Simulation summary

* LiMnO(AsO4) (No. 2), T/K = 600: r²SCAN+U frequency at which the normalised accumulated lattice thermal conductivity for 100 nm crystallites reaches 50% 97 1/cm, frequency at which the normalised accumulated lattice thermal conductivity for 100 nm crystallites reaches 90% 520 1/cm
* AlVSbO6 (No. 102), T/K = 300: r²SCAN+U frequency at which the normalised accumulated lattice thermal conductivity for 100 nm crystallites reaches 50% 134 1/cm, frequency at which the normalised accumulated lattice thermal conductivity for 100 nm crystallites reaches 90% 346 1/cm
* Ca3GeO (Pnma), at 600 K: r²SCAN frequency at which the normalised accumulated lattice thermal conductivity for 100 nm crystallites reaches 50% 115 1/cm, frequency at which the normalised accumulated lattice thermal conductivity for 100 nm crystallites reaches 90% 308 1/cm
* monoclinic Y2MoO6, T/K = 600: r²SCAN frequency at which the normalised accumulated lattice thermal conductivity for 100 nm crystallites reaches 50% 70 1/cm, frequency at which the normalised accumulated lattice thermal conductivity for 100 nm crystallites reaches 90% 335 1/cm